{"compound": "monoclinic Li2TlAsSeS3", "space_group": "Cm, #8", "method": "PBEsol", "mean nearest-neighbour distance of S [Å]": 2.189, "mean nearest-neighbour distance of Se [Å]": 2.342}